1. Ti2MnBa3O9 (P63mc), absolute temperature 300 K: r2SCAN+U force from third-order IFCs as % of that from second-order IFCs at classical thermal displacements 14, percentage share of four-phonon interactions in the scattering of heat-conducting phonons 5, coherence contribution to lattice thermal conductivity in percent 11
2. vysotskite (palladium sulfide) (P42/m), absolute temperature 300 K: r2SCAN meta-GGA force from third-order IFCs as % of that from second-order IFCs at classical thermal displacements 15, percentage share of four-phonon interactions in the scattering of heat-conducting phonons 13, coherence contribution to lattice thermal conductivity in percent 1
3. EuCsAsS3 (P21/c), absolute temperature 300 K: r2SCAN+rVV10 force from third-order IFCs as % of that from second-order IFCs at classical thermal displacements 23, percentage share of four-phonon interactions in the scattering of heat-conducting phonons 26, coherence contribution to lattice thermal conductivity in percent 36
4. RhFeSr3O6 (R-3c), absolute temperature 600 K: r2SCAN+U force from third-order IFCs as % of that from second-order IFCs at classical thermal displacements 21, percentage share of four-phonon interactions in the scattering of heat-conducting phonons 11, coherence contribution to lattice thermal conductivity in percent 23
5. La2SrO4 (Pnma), absolute temperature 300 K: r2SCAN meta-GGA force from third-order IFCs as % of that from second-order IFCs at classical thermal displacements 15, percentage share of four-phonon interactions in the scattering of heat-conducting phonons 13, coherence contribution to lattice thermal conductivity in percent 31
6. VTa2Mg2O8 (C2/c), absolute temperature 300 K: r2SCAN+U force from third-order IFCs as % of that from second-order IFCs at classical thermal displacements 15, percentage share of four-phonon interactions in the scattering of heat-conducting phonons 5, coherence contribution to lattice thermal conductivity in percent 8
7. SnPtSe4 (C2/m), absolute temperature 600 K: r2SCAN+rVV10 force from third-order IFCs as % of that from second-order IFCs at classical thermal displacements 22, percentage share of four-phonon interactions in the scattering of heat-conducting phonons 9, coherence contribution to lattice thermal conductivity in percent 1
8. VYBa2O6 (Fm-3m), absolute temperature 300 K: r2SCAN meta-GGA force from third-order IFCs as % of that from second-order IFCs at classical thermal displacements 14, percentage share of four-phonon interactions in the scattering of heat-conducting phonons 13, coherence contribution to lattice thermal conductivity in percent 13
9. CaMg4S5 (C2/m), at 600 K: r2SCAN meta-GGA force from third-order IFCs as % of that from second-order IFCs at classical thermal displacements 25, percentage share of four-phonon interactions in the scattering of heat-conducting phonons 23, coherence contribution to lattice thermal conductivity in percent 24
10. Ga2TeS4 (I4/m), absolute temperature 600 K: r2SCAN+rVV10 force from third-order IFCs as % of that from second-order IFCs at classical thermal displacements 23, percentage share of four-phonon interactions in the scattering of heat-conducting phonons 12, coherence contribution to lattice thermal conductivity in percent 6
11. V3TiO8 (P1), absolute temperature 300 K: r2SCAN+U force from third-order IFCs as % of that from second-order IFCs at classical thermal displacements 16, percentage share of four-phonon interactions in the scattering of heat-conducting phonons 4, coherence contribution to lattice thermal conductivity in percent 6
12. BeK2O2 (P21/c), absolute temperature 300 K: r2SCAN meta-GGA force from third-order IFCs as % of that from second-order IFCs at classical thermal displacements 19, percentage share of four-phonon interactions in the scattering of heat-conducting phonons 25, coherence contribution to lattice thermal conductivity in percent 44
13. alpha-silver aluminate, absolute temperature 300 K: r2SCAN meta-GGA force from third-order IFCs as % of that from second-order IFCs at classical thermal displacements 14, percentage share of four-phonon interactions in the scattering of heat-conducting phonons 12, coherence contribution to lattice thermal conductivity in percent 0.00
14. SnK2Se3 (P-1), absolute temperature 300 K: r2SCAN+rVV10 force from third-order IFCs as % of that from second-order IFCs at classical thermal displacements 23, percentage share of four-phonon interactions in the scattering of heat-conducting phonons 14, coherence contribution to lattice thermal conductivity in percent 19
15. IrGaLaO6 (P-31c), absolute temperature 300 K: r2SCAN meta-GGA force from third-order IFCs as % of that from second-order IFCs at classical thermal displacements 15, percentage share of four-phonon interactions in the scattering of heat-conducting phonons 5, coherence contribution to lattice thermal conductivity in percent 9
16. CuLi6B4O10 (P-1), absolute temperature 300 K: r2SCAN meta-GGA force from third-order IFCs as % of that from second-order IFCs at classical thermal displacements 15, percentage share of four-phonon interactions in the scattering of heat-conducting phonons 27, coherence contribution to lattice thermal conductivity in percent 16
17. CrPSe2S2 (C2/m), absolute temperature 600 K: r2SCAN+rVV10 force from third-order IFCs as % of that from second-order IFCs at classical thermal displacements 23, percentage share of four-phonon interactions in the scattering of heat-conducting phonons 10, coherence contribution to lattice thermal conductivity in percent 3
18. Bi2Ca2Ba (P-3m1), absolute temperature 300 K: r2SCAN+rVV10 force from third-order IFCs as % of that from second-order IFCs at classical thermal displacements 20, percentage share of four-phonon interactions in the scattering of heat-conducting phonons 12, coherence contribution to lattice thermal conductivity in percent 1
19. GdBa2Cl7 (P21/c), absolute temperature 300 K: r2SCAN+rVV10 force from third-order IFCs as % of that from second-order IFCs at classical thermal displacements 21, percentage share of four-phonon interactions in the scattering of heat-conducting phonons 12, coherence contribution to lattice thermal conductivity in percent 44
20. Fe2La2O3S2 (I4/mmm), absolute temperature 300 K: r2SCAN meta-GGA force from third-order IFCs as % of that from second-order IFCs at classical thermal displacements 17, percentage share of four-phonon interactions in the scattering of heat-conducting phonons 16, coherence contribution to lattice thermal conductivity in percent 7
21. sodalite-type Li4Be3P3O12Cl, absolute temperature 600 K: r2SCAN meta-GGA force from third-order IFCs as % of that from second-order IFCs at classical thermal displacements 20, percentage share of four-phonon interactions in the scattering of heat-conducting phonons 11, coherence contribution to lattice thermal conductivity in percent 13
22. MgAl2GeN4 (I-42m), at 300 K: r2SCAN meta-GGA force from third-order IFCs as % of that from second-order IFCs at classical thermal displacements 13, percentage share of four-phonon interactions in the scattering of heat-conducting phonons 1, coherence contribution to lattice thermal conductivity in percent 0.00
23. InSe3 (P1), absolute temperature 600 K: r2SCAN+rVV10 force from third-order IFCs as % of that from second-order IFCs at classical thermal displacements 28, percentage share of four-phonon interactions in the scattering of heat-conducting phonons 16, coherence contribution to lattice thermal conductivity in percent 14
24. Ga2Ca3P4 (C2/c), absolute temperature 600 K: r2SCAN meta-GGA force from third-order IFCs as % of that from second-order IFCs at classical thermal displacements 26, percentage share of four-phonon interactions in the scattering of heat-conducting phonons 22, coherence contribution to lattice thermal conductivity in percent 30